With MACE-MPA-0 (machine-learned potential), we obtain for Mg$_{3}$Ag$_{2}$Ga$_{9}$ [C2/m] a unit cell volume of 526.3 Å³, a number of formula units Z of 2 and a volume per atom of 18.80 Å³.
With r2SCAN+D3(BJ), we obtain for Hf$_{2}$ZrSn$_{2}$Se$_{10}$ [P-3m1] a unit cell volume of 385.3 Å³ and a number of atoms in the cell of 15.
Calculations on TiSnSe2Te2 [C2/m] with DFT-PBEsol yield a cell volume of 321.0 Å³ and a number of atoms in the cell of 12.
With PET-OMat-S (machine-learned potential), we obtain for VRu8 [I4/mmm] a unit-cell volume (Z = 2) of 248.3 Å³.
Calculations on HfSc$_{3}$Ti$_{4}$P$_{4}$ [I4mm] with MACE-MPA-0 (machine-learned potential) yield a conventional cell volume of 390.3 Å³, a number of formula units Z of 2 and a volume per atom of 16.26 Å³.
With DFT (r2SCAN), we obtain for In$_{2}$Ga$_{3}$As$_{3}$Sb$_{2}$ [R3m] a unit-cell volume (hexagonal axes, 30 atoms) of 826.2 Å³.
Calculations on Ba2MnAlS5 [Cmc21] with r2SCAN+rVV10 yield a conventional cell volume of 873.7 Å³, a number of atoms in the cell of 36 and a volume per atom of 24.27 Å³.
Calculations on Sn2MoWO10 [Pm] with DFT (r2SCAN) yield a volume of the unit cell (14 atoms) of 222.2 Å³ and a volume per atom of 15.87 Å³.